crystal, symmetry, functional, remark, result, experimental value
TlSb4F13, I-4, r2SCAN, -, vibrational entropy (50 K) 103 J/(mol K); vibrational entropy (100 K) 236 J/(mol K); vibrational entropy (200 K) 441 J/(mol K); vibrational entropy (298 K) 590 J/(mol K); vibrational entropy (600 K) 882 J/(mol K); vibrational entropy (1000 K) 1105 J/(mol K), -
Co2Se3, R-3c, PBEsol+DMFT, -, electronic heat capacity coefficient γ 6.110 mJ/(mol K²), -
Y2GaSi3, Imm2, r2SCAN, -, energy above hull 42 meV/atom; cohesive energy 4.83 eV/atom; states at Fermi level 0.34 per eV per atom; unenhanced Sommerfeld coefficient 4.86 mJ/(mol K²); density 4.71 g/cm³, -
La2ScHfP4, P2/m, r2SCAN, -, energy above hull 39 meV/atom; cohesive energy 5.64 eV/atom; states at Fermi level 0.22 per eV per atom; unenhanced Sommerfeld coefficient 4.16 mJ/(mol K²); density 5.76 g/cm³; formation energy with spin-orbit coupling -1.663 eV/atom, -
TaCu2Al, P4/mmm, r2SCAN, -, lowest optical phonon at the zone centre (negative if imaginary) 133.8 cm⁻¹; mean linear thermal expansion coefficient at 300 K 10.27 10⁻⁶/K; mean Grüneisen parameter at 300 K 1.827; heat capacity at constant pressure at 300 K 95.68 J/(mol K); entropy at 298.15 K 128.04 J/(mol K), -
LaNbO4, P2/c, r2SCAN, -, vibrational entropy (50 K) 7.8 J/(mol K); vibrational entropy (100 K) 30.6 J/(mol K); vibrational entropy (200 K) 81.0 J/(mol K); vibrational entropy (298 K) 123.0 J/(mol K); vibrational entropy (600 K) 213.6 J/(mol K); vibrational entropy (1000 K) 286.8 J/(mol K), -
Ba3Sr3AuIn2, P-62m, r2SCAN, -, energy above hull 67 meV/atom; cohesive energy 2.62 eV/atom; states at Fermi level 0.52 per eV per atom; unenhanced Sommerfeld coefficient 10.98 mJ/(mol K²); density 4.84 g/cm³; formation energy with spin-orbit coupling -0.438 eV/atom, -
Ta3Nb3Rh2, R32, r2SCAN, -, energy above hull 1 meV/atom; cohesive energy 7.10 eV/atom; states at Fermi level 0.45 per eV per atom; unenhanced Sommerfeld coefficient 8.40 mJ/(mol K²); density 12.53 g/cm³; formation energy with spin-orbit coupling -0.344 eV/atom, -
BiPO4, P213, "r2SCAN, quasi-harmonic to first order, at constant pressure, with the electrons' part, if any", -, heat capacity at constant pressure at 300 K by r2SCAN 105.6 J/(mol K), -
Mn2FeSi, Pmmm, r2SCAN, -, energy above hull 52 meV/atom; cohesive energy 4.17 eV/atom; states at Fermi level 0.47 per eV per atom; unenhanced Sommerfeld coefficient 4.44 mJ/(mol K²); density 6.63 g/cm³, -
La2Mn3RhP4, P-4m2, r2SCAN, -, energy above hull 52 meV/atom; cohesive energy 4.72 eV/atom; states at Fermi level 0.48 per eV per atom; unenhanced Sommerfeld coefficient 11.3 mJ/(mol K²); density 6.08 g/cm³, -
Y2Al3Sn4, Cmce, r2SCAN, -, energy above hull 127 meV/atom; cohesive energy 3.86 eV/atom; states at Fermi level 0.32 per eV per atom; unenhanced Sommerfeld coefficient 6.84 mJ/(mol K²); density 5.78 g/cm³; formation energy with spin-orbit coupling -0.299 eV/atom, -
LaAgMgTe3, P21/m, r2SCAN+rVV10, -, vibrational entropy (50 K) 46.2 J/(mol K); vibrational entropy (100 K) 115.8 J/(mol K); vibrational entropy (200 K) 207.6 J/(mol K); vibrational entropy (298 K) 265.2 J/(mol K); vibrational entropy (600 K) 368.4 J/(mol K); vibrational entropy (1000 K) 444.0 J/(mol K), -
U4RuPt, P1, r2SCAN, -, cohesive energy 6.01 eV/atom; states at Fermi level 1.44 per eV per atom; unenhanced Sommerfeld coefficient 20.28 mJ/(mol K²); density 17.56 g/cm³; formation energy with spin-orbit coupling -0.382 eV/atom, -
orthorhombic Ca2Si, -, "r2SCAN, harmonic", -, ratio of the lowest phonon gap's upper edge to its lower (1 if there is no gap) by r2SCAN 1; zero-point energy by r2SCAN 32.1 meV per atom; vibrational entropy at 298 K by r2SCAN 96.9 J/(mol K), -
orthorhombic Ca2Ge, -, r2SCAN, -, vibrational entropy (50 K) 11.7 J/(mol K); vibrational entropy (100 K) 38.7 J/(mol K); vibrational entropy (200 K) 81.0 J/(mol K); vibrational entropy (298 K) 108.9 J/(mol K); vibrational entropy (600 K) 160.2 J/(mol K); vibrational entropy (1000 K) 198.0 J/(mol K), -
melt-quenched amorphous Ge24Sb19Se44S13 (at.%), -, r2SCAN+rVV10, a learned potential made the glass, vibrational entropy at 300 K 4.83 k_B per atom; zero-point energy 27.6 meV/atom, -
Y2Pt2Zn, Immm, r2SCAN, -, energy above hull 49 meV/atom; cohesive energy 5.33 eV/atom; states at Fermi level 0.56 per eV per atom; unenhanced Sommerfeld coefficient 6.55 mJ/(mol K²); density 10.25 g/cm³; formation energy with spin-orbit coupling -1.102 eV/atom, -
tau-boride Co20Al3B6, -, r2SCAN, -, heat capacity at constant pressure at 300 K 644 J/(mol K); specific heat at 300 K 0.486 J/(g K); electrons part of heat capacity 17 J/(mol K), -
VNiPt2, I4/mmm, r2SCAN, -, energy above hull 0.0 meV/atom; cohesive energy 5.67 eV/atom; states at Fermi level 0.79 per eV per atom; unenhanced Sommerfeld coefficient 7.44 mJ/(mol K²); density 15.37 g/cm³; formation energy with spin-orbit coupling -0.489 eV/atom, -
K2LuIrO6, Fm-3m, r2SCAN, -, energy above hull 7 meV/atom; cohesive energy 4.91 eV/atom; states at Fermi level 0.47 per eV per atom; unenhanced Sommerfeld coefficient 11.2 mJ/(mol K²); density 6.66 g/cm³; formation energy with spin-orbit coupling -1.902 eV/atom, -
PrPaO4, I41/amd, "r2SCAN, harmonic", -, ratio of the lowest phonon gap's upper edge to its lower (1 if there is no gap) by r2SCAN 1.02; zero-point energy by r2SCAN 58.2 meV per atom; vibrational entropy at 298 K by r2SCAN 129.6 J/(mol K), -
tetragonal TiIr, -, PBEsol+DMFT, -, electronic heat capacity coefficient γ 5.598 mJ/(mol K²), -
LaNi5Ga2, Immm, r2SCAN, -, energy above hull 113 meV/atom; cohesive energy 4.41 eV/atom; states at Fermi level 0.53 per eV per atom; unenhanced Sommerfeld coefficient 10.08 mJ/(mol K²); density 8.15 g/cm³, -
CaCo2Si2N, I4/mmm, r2SCAN, -, energy above hull 61 meV/atom; cohesive energy 5.01 eV/atom; states at Fermi level 0.50 per eV per atom; unenhanced Sommerfeld coefficient 7.08 mJ/(mol K²); density 4.67 g/cm³, -
BaNi2(PO4)2, R-3, r2SCAN+U, -, isochoric heat capacity (50 K) 34 J/(mol K); isochoric heat capacity (100 K) 91 J/(mol K); isochoric heat capacity (200 K) 173 J/(mol K); isochoric heat capacity (298 K) 221 J/(mol K); isochoric heat capacity (600 K) 285 J/(mol K); isochoric heat capacity (1000 K) 308 J/(mol K), -
MnFe3Co2Ni2, C222, PBEsol+DMFT, -, electronic heat capacity coefficient γ 131.84 mJ/(mol K²), -
chalcopyrite BeSiP2, -, PBEsol, -, mean linear thermal expansion coefficient at 300 K 3.542 10⁻⁶/K; mean Grüneisen parameter at 300 K 0.553; heat capacity at constant pressure at 300 K 75.00 J/(mol K); entropy at 298.15 K 67.48 J/(mol K), -
CuAl with Au on 2 of 10 Cu sites, -, r2SCAN, -, volume change on forming from the elements 0.923 %; heat of formation -0.274 eV/atom; energy above competing phases 0.035 eV/atom, -
NaCl-type SrS, -, PET-OMAD-S (machine-learned potential), -, mean linear thermal expansion coefficient at 300 K 14.31 10⁻⁶/K; mean Grüneisen parameter at 300 K 1.498; heat capacity at constant pressure at 300 K 48.26 J/(mol K); entropy at 298.15 K 68.90 J/(mol K), "linear thermal expansion coefficient = 14 10⁻⁶/K (rock salt, 298 K), heat capacity = 49 J/(mol K), standard entropy = 68.2 J/(mol K) (cubic, 298 K)"
NiCoF4, Cmmm, r2SCAN+U, -, isochoric heat capacity (50 K) 18.6 J/(mol K); isochoric heat capacity (100 K) 57.0 J/(mol K); isochoric heat capacity (200 K) 106.2 J/(mol K); isochoric heat capacity (298 K) 126.0 J/(mol K); isochoric heat capacity (600 K) 143.4 J/(mol K); isochoric heat capacity (1000 K) 147.0 J/(mol K), -
MnCo6In5, Cmmm, r2SCAN, -, energy above hull 179 meV/atom; cohesive energy 3.50 eV/atom; states at Fermi level 0.49 per eV per atom; unenhanced Sommerfeld coefficient 13.8 mJ/(mol K²); density 9.19 g/cm³, -